With r2SCAN, we obtain for TlMn(SeO4)2 (space group C2/m) an enthalpy of formation of -1.02 eV atom⁻¹.
With MACE-MPA-0 (machine-learned potential), we obtain for HgCd3S2Te2 (space group R3m) an enthalpy of formation of -0.43 eV atom⁻¹.
Calculations on TlNiMg4 (space group I422) with PET-OMat-S (machine-learned potential) yield an enthalpy of formation of -0.01 eV atom⁻¹.
Calculations on Al2In2P3As (space group P3m1) with r2SCAN+rVV10 yield an enthalpy of formation of -0.49 eV atom⁻¹.